Simulation summary

tantalum monocarbide (TaC) (No. 194); r2SCAN, harmonic, at constant volume; r²SCAN-calculated harmonic lattice heat capacity C_v at 298 K: 36.0 J/(mol K) [experimental value: TaC (Fm-3m): heat capacity 8.76 cal/(mol K) (298.15 K, low-temperature calorimetry)]
Nd3NiGa10 (No. 47); r2SCAN, harmonic, at constant volume; r²SCAN-calculated harmonic lattice heat capacity C_v at 298 K: 333 J/(mol K)
Ta5Nb4Ni28 (No. 12); r2SCAN, harmonic, at constant volume; r²SCAN-calculated harmonic lattice heat capacity C_v at 298 K: 858 J/(mol K)
C11b Ti2Pd; r2SCAN, harmonic, at constant volume; r²SCAN-calculated harmonic lattice heat capacity C_v at 298 K: 69.3 J/(mol K)
magnesium ditelluride (MgTe2) (No. 58), element: Te; r2SCAN+rVV10, harmonic, at constant volume; r²SCAN-calculated harmonic lattice heat capacity C_v at 298 K: 71.7 J/(mol K)
Sm2BeO4 (Pna21); r2SCAN, harmonic, at constant volume; r²SCAN-calculated harmonic lattice heat capacity C_v at 298 K: 129.5 J/(mol K)
CaLa3Rh4O14 (No. 166); r2SCAN, harmonic, at constant volume; r²SCAN-calculated harmonic lattice heat capacity C_v at 298 K: 436 J/(mol K)
AgAl5O8 (No. 216); r2SCAN+rVV10, harmonic, at constant volume; r²SCAN-calculated harmonic lattice heat capacity C_v at 298 K: 237 J/(mol K)